r2SCAN gives the (101) surface of BaAl2Ge2 (I4/mmm) (ending in half a plane of Ba over Al) an outward shift δz of outer Ba atoms with respect to mid-slab of -0.36 Å.
r2SCAN gives orthorhombic CaVO3 (Pnma) a formation enthalpy of -3.02 eV/atom.
r2SCAN predicts that Ba2HfOS3 (Immm) (remark: without LO-TO splitting) has a highest-frequency Γ mode without LO–TO splitting of 358 cm^-1.
HSE06 + spin-orbit coupling gives negative charge carriers (e⁻) in ordered In0.75Al0.25Sb (I-42m) a thermoelectric power at 600 K and a carrier density of 1e+18 cm⁻³ of -218 μV/K, a thermoelectric power at 600 K and a carrier density of 1e+19 cm⁻³ of -121 μV/K and a thermoelectric power at 600 K and a carrier density of 1e+20 cm⁻³ of -117 μV/K.
HSE06 gives the ZrW4Mo5(101) surface (P4/mmm) (9.3-Å-thick slab) a calculated electronic band gap of 0.00 eV.
r2SCAN+rVV10 shifted to the HSE06 gap predicts that CaAgPaS4 (Imma) has an index of refraction along a at a wavelength of 589 nm of 2.53, a n_b(589 nm) of 2.64 and a refractive index n_c at 589 nm of 2.72.
r2SCAN+rVV10 gives Y6Bi5Se (C2/m) a Fermi-level DOS projected onto Y 4d orbitals (per eV per Y atom) of 0.33, a Fermi-level DOS projected onto Bi 6s orbitals (per eV per Bi atom) of 0.001, a Fermi-level DOS projected onto Bi 6p orbitals (per eV per Bi atom) of 0.062 and a Fermi-level DOS projected onto Se 4p orbitals (per eV per Se atom) of 0.032.
r2SCAN gives NaAlNpO5 (C2/c) a conduction-band density-of-states effective mass of 6.5 m₀, an effective DOS N_c (T = 300 K) of 4.2e+20 per cm³, a separation between the lowest conduction band and the next one of the same spin of 0.00 eV, a hole DOS mass m_dh of 47 m₀, an effective density of states for holes at T = 300 K of 8e+21 per cm³ and an energy offset ΔE to the next same-spin valence band of 0.00 eV.
r2SCAN gives La3In (I4/mmm) a zz component of the In electric-field-gradient tensor in its principal axis system of 5.73 ×10²¹ V/m², a η_Q(In) of 0.00, a magnitude of the In quadrupole coupling constant of 107 MHz and a frequency of the uppermost In NQR line of 17.8 MHz.
DD-r2SCANH predicts that Ba3HfTi2O9 (P-3m1) has a calculated max. energy gap near E_F of 4.171 eV and a calculated HOMO-LUMO gap of 4.171 eV.
vdW-DF-cx gives hexagonal FeGe (P6/mmm) a site-resolved spin magnetic moment of Fe of 1.44 Bohr magnetons. Measurements on it find an ordered moment of 1.67 μB (hexagonal, for Fe, 4.2 K).
HSE06 + spin-orbit coupling predicts that holes in ZnIn2GeN4 (I-42m) has a thermoelectric power at 600 K and a carrier density of 1e+18 cm⁻³ of 719 μV/K, a thermoelectric power at 600 K and a carrier density of 1e+19 cm⁻³ of 522 μV/K, a thermoelectric power at 600 K and a carrier density of 1e+20 cm⁻³ of 328 μV/K and a thermoelectric power at 600 K and a carrier density of 1e+21 cm⁻³ of 160 μV/K.
r2SCAN with HSE06 band edges gives Li on Ca's site in Sr3CaHf4O12 (Pm) an acceptor ionization energy (-/0) of 0.95 eV and a trap depth E_c − E_t (-/0) of 4.96 eV.
r2SCAN predicts that TaCoP2 (Pnma) has an interband contribution to ε_2 at 3 eV of 13 and an interband contribution to ε_2 at 5 eV of 14.
r2SCAN gives MnGa2Se2S2 (C2) a calculated direct band gap deformation potential ∂E_g,dir/∂ln V of -2.53 eV, a volume scaling exponent of the magnetic moment of 0.05 and a bulk modulus under hydrostatic loading of 41.8 GPa.
HSE06 predicts that IrIn2 (Fm-3m) has a B_0 of 119 GPa.
HSE06 predicts that MgCl2·H2O (Pnma) has a calculated lowest direct bandgap of 7.07 eV and a calculated band gap in the presence of spin-orbit coupling of 7.04 eV.
r2SCAN+U gives Ba2MnF6 (P-3m1) a d_NN(Mn–F) of 2.10 Å and a d_NN(Ba–F) of 2.72 Å.
revTPSS gives ordered Ta0.25Nb0.75Pd2 (C2/m) (remark: doubtful: it includes the strain energy of another functional's geometry) a ΔH_mix relative to TaPd2 (Immm) and NbPd2 (Immm) of 0.106 meV/atom.
r2SCAN + spin-orbit coupling predicts that electrons in SrAlO(BO3) (Pccn) has a thermoelectric power at 300 K and a carrier density of 1e+18 cm⁻³ of -408 μV/K, a thermoelectric power at 300 K and a carrier density of 1e+19 cm⁻³ of -216 μV/K and a thermoelectric power at 300 K and a carrier density of 1e+20 cm⁻³ of -72 μV/K.
r2SCAN + spin-orbit coupling predicts that electrons in Sr3La4O9 (Cc) has a thermoelectric power at 300 K and a carrier density of 1e+18 cm⁻³ of -607 μV/K, a thermoelectric power at 300 K and a carrier density of 1e+19 cm⁻³ of -409 μV/K, a thermoelectric power at 300 K and a carrier density of 1e+20 cm⁻³ of -216 μV/K and a thermoelectric power at 300 K and a carrier density of 1e+21 cm⁻³ of -70 μV/K.
r2SCAN predicts that Ca2RuH6 (Fm-3m) has a mean onsite force constant of the calcium atoms of 90 N/m, a mean onsite force constant of the ruthenium atoms of 484 N/m and a mean onsite force constant of the hydrogen atoms of 82 N/m.
r2SCAN gives CaLa5Sn3 (P63/mcm) a C11 of 78.8 GPa, a C12 of 40.9 GPa, a C13 of 19.1 GPa, a C33 of 96.3 GPa and a C44 of 26.1 GPa.
r2SCAN gives La2MgSnO6 (R-3) a number of electrons in occupied 5p states per Sn atom of 0.8, a VBM-referenced center of mass of the occupied Sn 5p partial DOS of -3.40 eV, a number of electrons in occupied 2p states per O atom of 5.0 and a VBM-referenced center of mass of the occupied O 2p partial DOS of -1.61 eV.